Calculated properties

Formula, Symmetry, System, Theory, Remark, Magnetic moment per atom [μ_B/atom]
Zn2OS, P3, -, r2SCAN+rVV10, -, 0.00
K2BaPuBr8, #10, -, r2SCAN+U, -, 0.33
LiNb3Cl8, #64, -, r2SCAN, -, 0.00
Tl2MnBr4, #11, -, r2SCAN+U+rVV10, -, 0.00
Zr7Ta8MoC16, P-1, -, r2SCAN, -, 0.00
Ba2PuSbO6, #87, -, r2SCAN, -, 0.50
Co6GaAl5, Cmmm, -, r2SCAN, -, 0.00
VCr2PtN, P4/mmm, -, r2SCAN, -, 0.00
CsCo2PuCl8, #155, -, r2SCAN+U+rVV10, -, 0.08
MgCrSF5, P-1, -, r2SCAN+U, -, 0.00
LiRhHfO4, Imma, -, HSE06, -, 0.00
Sc2SnO2, I4/mmm, -, r2SCAN, -, 0.00
EuNpN3, Imma, -, r2SCAN, -, 1.41
KBa2SrPOTe, #44, -, r2SCAN+rVV10, -, 0.00
marcasite-type RuP2, Pnnm, -, r2SCAN, -, 0.00
NaAg2Cu2Fe5Se10, #82, -, r2SCAN, -, 0.00
Ni2TiIn, Fm-3m, -, B3LYP, -, 0.17
RbAlVF6, #74, -, r2SCAN+U, -, 0.00
WFe2Ir, #119, -, r2SCAN, -, 1.09
Ti5MnIr6, P2/m, "(001) surface, 13.2 Å film", PBEsol, not the ground state, 0.27
Ta8MnFeP2, P422, 1 + 1 superlattice, r2SCAN, -, 0.19
KInUCl6, #163, -, r2SCAN+U, -, 0.22
Hf2MoO6, Pbcn, -, r2SCAN+U, the magnetic order is undecided, 0.22
ScNiAs, F-43m, -, r2SCAN, -, 0.00
kotulskite (PdTe), P63/mmc, -, PBEsol, -, 0.00
Y2CoRhZn, #44, -, r2SCAN, -, 0.00
BaSrZn2, R3m, -, r2SCAN+rVV10, -, 0.03
BaZn4Sc2O8, #10, -, r2SCAN, -, 0.00
Nb2Ni3Cu, #194, -, r2SCAN, -, 0.44
Y3Co3Ni, #63, -, r2SCAN, -, 0.00
BaMgPF, #129, -, r2SCAN, -, 0.00
stannite Ag2CoSnS4, -, -, r2SCAN-L, -, 0.00